{"formula": "Ru2P (diruthenium phosphide)", "sg": "Pnma", "case": "(001) face, top layer Ru, then P", "xc": "DFT (r2SCAN)", "mean of the two principal surface stresses (tension positive) [N/m]": -0.4}
{"formula": "cubic Laves phase SrPd2", "case": "(100) face, top layer a half layer of Sr, then 2 Pd", "xc": "DFT (r2SCAN)", "mean of the two principal surface stresses (tension positive) [N/m]": 1.1}
{"formula": "EuBi2S4", "sg": "Pnma", "case": "(101) surface, ending in 2 S over Bi and Eu", "xc": "DFT (r2SCAN)", "mean of the two principal surface stresses (tension positive) [N/m]": 0.9}
{"formula": "S5 Sc5 Si1", "sg": "C2/m", "case": "(001) face, top layer a half layer of S, then ScS", "xc": "DFT (r2SCAN)", "mean of the two principal surface stresses (tension positive) [N/m]": 0.3}
{"formula": "Al6 Tc1", "sg": "Cmcm", "case": "(111) face, top layer Al, then Al and 2 Al", "xc": "DFT (r2SCAN)", "mean of the two principal surface stresses (tension positive) [N/m]": 1.1}
{"formula": "Sc3RuC4", "sg": "C2/m", "case": "(100) surface, ending in Sc over 2 C", "xc": "DFT (r2SCAN)", "mean of the two principal surface stresses (tension positive) [N/m]": 1.6}
{"formula": "P3 Pr1 Si1", "sg": "Pna2_1", "case": "(010) face, top layer P, then Si2P", "xc": "DFT (r2SCAN)", "remark": "4f levels left out", "mean of the two principal surface stresses (tension positive) [N/m]": 1.0}
{"formula": "Cr1 O7 Rb1 V2", "sg": "P2/c", "case": "(100) face, top layer a half layer of Rb, then O", "xc": "r2SCAN+U", "mean of the two principal surface stresses (tension positive) [N/m]": 0.2}
{"formula": "CoCrO4 (cobaltous chromate)", "sg": "Cmcm", "case": "(112) face, top layer O, then O, O and CrO", "xc": "r2SCAN+U", "mean of the two principal surface stresses (tension positive) [N/m]": 0.6}
{"formula": "Ga1 Mg3 Pd4", "sg": "I4/mmm", "case": "(001) face, top layer a half layer of MgGa, then 2 Pd", "xc": "DFT (r2SCAN)", "mean of the two principal surface stresses (tension positive) [N/m]": 1.7}
{"formula": "rutile niobium(IV) oxide", "case": "(001) face, top layer a half layer of NbO2, then NbO2", "xc": "DFT (r2SCAN)", "mean of the two principal surface stresses (tension positive) [N/m]": 2.0}
{"formula": "Sm3 Tl5", "sg": "Cmcm", "case": "(110) face, top layer Tl, then Sm", "xc": "DFT (r2SCAN)", "mean of the two principal surface stresses (tension positive) [N/m]": 0.9}
{"formula": "BaAgBi", "sg": "P63/mmc", "case": "(10-12) surface, ending in AgBi over 2 Ba", "xc": "r2SCAN+rVV10", "mean of the two principal surface stresses (tension positive) [N/m]": 0.2}
{"formula": "TmNi4Au", "sg": "F-43m", "case": "(100) surface, ending in half a plane of Au over 2 Ni", "xc": "DFT (r2SCAN)", "mean of the two principal surface stresses (tension positive) [N/m]": 1.3}
{"formula": "Cu2GeSe3 (copper germanium selenide)", "sg": "Cc", "case": "(010) face, top layer CuGeSe2, then Cu2Se2", "xc": "DFT (r2SCAN)", "mean of the two principal surface stresses (tension positive) [N/m]": 0.8}